Calculated properties

Cu3Au-type Mn3Ge by r²SCAN => formation energy -0.13 eV atom⁻¹
C15H12Cl2O2 [P-1] by r²SCAN+rVV10 => formation energy -0.19 eV atom⁻¹
Pd2IrSc4 [R-3m] by r²SCAN => formation energy -0.84 eV atom⁻¹
Al3AsSb2 [P-4m2] by optB88-vdW (remark: doubtful: it includes the strain energy of another functional's geometry) => formation energy -0.32 eV atom⁻¹
Mn4LaAs12 [Im-3] by r²SCAN => formation energy -0.34 eV atom⁻¹
In3Mg2Ba [P6_3/mmc] by r²SCAN => formation energy -0.30 eV atom⁻¹
NiHfSi2 [Pmn2_1] by GGA-PBEsol => formation energy -0.65 eV atom⁻¹
BiZnAlS4 [P4/nnc] by r²SCAN+rVV10 => formation energy -0.78 eV atom⁻¹
NbBiSr2O6 [Pn-3] by r²SCAN => formation energy -2.65 eV atom⁻¹
V5GeB2 [I4/mcm] by r²SCAN => formation energy -0.68 eV atom⁻¹
MgCdTe2 [Pmc21] by PET-OMat-S (machine-learned potential) => formation energy -0.67 eV atom⁻¹
MgBaH4 [Cmcm] by r²SCAN => formation energy -0.50 eV atom⁻¹
SrSeO4 [P21/c] by r²SCAN => formation energy -1.86 eV atom⁻¹ [measured: formation enthalpy -1142.6 kJ/mol (298 K)]
AlPt2MgBa [I-4m2] by r²SCAN => formation energy -0.90 eV atom⁻¹
Sc5NiAg4 [P4/mmm] by MS1 => formation energy -0.40 eV atom⁻¹
Pd6Fe2Nb [C2/m] by r²SCAN => formation energy -0.24 eV atom⁻¹
Sc2GeSe4 [P-1] by optPBE-vdW (remark: doubtful: it includes the strain energy of another functional's geometry) => formation energy -1.28 eV atom⁻¹
ordered Cs1.5K0.5ReO4 [C2/m] by r²SCAN => formation energy -1.94 eV atom⁻¹
beta-Pt3Nb by PBE+D3 => formation energy -0.69 eV atom⁻¹
cubic Laves phase Fe2Lu by HSE => formation energy 0.04 eV atom⁻¹
Y5S7 [C2/m] by r²SCAN => formation energy -2.40 eV atom⁻¹
AgP2 [P21/c] by r²SCAN+rVV10 => formation energy -0.03 eV atom⁻¹
C24H14O4 [P-1] by r²SCAN+rVV10 => formation energy -0.12 eV atom⁻¹
Ba3CoNb2O9 [P-3m1] by r²SCAN+U => formation energy -3.06 eV atom⁻¹
AlAgV2 [Pmma] by r²SCAN => formation energy -0.19 eV atom⁻¹
ordered Hf0.5Ti1.5Ge [P-3m1] by rev-vdW-DF2 (remark: doubtful: it includes the strain energy of another functional's geometry) => formation energy -0.52 eV atom⁻¹
Mg2SnTe4 [I-42m] by HSE => formation energy -0.64 eV atom⁻¹
TaMnRhPt [Pmmm] by r²SCAN => formation energy -0.60 eV atom⁻¹
AgAuZnSiS4 [I-4] by PET-MAD-S 1.6 (machine-learned potential) => formation energy -0.51 eV atom⁻¹
Mg2PbGeAs4 [I-4] by HSE => formation energy -0.29 eV atom⁻¹
YFe3 [R-3m] by rev-vdW-DF2 => formation energy -0.09 eV atom⁻¹
La2CoSi3 [Fmmm] by r²SCAN => formation energy -0.73 eV atom⁻¹